Calculated properties

1L-Sb₂Te₃/1L-phosphorene / r2SCAN+rVV10 with HSE06 band edges (remark: this method failed a lab check: barrier for holes) / valence band discontinuity ΔEv (positive if higher in phosphorene) -0.160 eV
MoSTe on MoSe2 / r2SCAN+rVV10 with HSE06 band edges (remark: this method failed a lab check: barrier for holes) / valence band discontinuity ΔEv (positive if higher in MoSe₂) -0.788 eV
1L-W₀.₇₅Mo₀.₂₅Te₂/1L-MoSe₂ / r2SCAN+rVV10 with HSE06 band edges (remark: this method failed a lab check: barrier for holes) / valence band discontinuity ΔEv (positive if higher in MoSe₂) -0.727 eV
HfNI on MoSSe / r2SCAN+rVV10 with HSE06 band edges (remark: this method failed a lab check: barrier for holes) / valence band discontinuity ΔEv (positive if higher in MoSSe) -0.345 eV
PtSSe on PtSe2 / r2SCAN+rVV10 with HSE06 band edges (remark: this method failed a lab check: barrier for holes) / valence band discontinuity ΔEv (positive if higher in PtSe₂) 0.163 eV
WSeS on HfNBr / r2SCAN+rVV10 with HSE06 band edges (remark: this method failed a lab check: barrier for holes) / valence band discontinuity ΔEv (positive if higher in HfNBr) -1.09 eV
1L-WS₂/1L-GaS / r2SCAN+rVV10 with HSE06 band edges (remark: this method failed a lab check: barrier for holes) / valence band discontinuity ΔEv (positive if higher in GaS) -0.966 eV
1L-MoTe₂/1L-ZrSe₃ / r2SCAN+rVV10 with HSE06 band edges (remark: this method failed a lab check: barrier for holes) / valence band discontinuity ΔEv (positive if higher in ZrSe₃) -0.670 eV
1L-MoTe₂/1L-SnSe₂ / r2SCAN+rVV10 with HSE06 band edges (remark: unreliable, as it has next to no gap; this method failed a lab check: barrier for holes) / valence band discontinuity ΔEv (positive if higher in SnSe₂) -1.232 eV
1L-PtSTe/1L-In2Se3-tet / r2SCAN+rVV10 with HSE06 band edges (remark: this method failed a lab check: barrier for holes) / valence band discontinuity ΔEv (positive if higher in In₂Se₃-tet) -0.496 eV
1L-SnSe₂/1L-HfS₂ / r2SCAN+rVV10 with HSE06 band edges (remark: this method failed a lab check: barrier for holes) / valence band discontinuity ΔEv (positive if higher in HfS₂) -0.358 eV
1L-PtTeSe/1L-GaGeTe / r2SCAN+rVV10 with HSE06 band edges (remark: this method failed a lab check: barrier for holes) / valence band discontinuity ΔEv (positive if higher in GaGeTe) 0.143 eV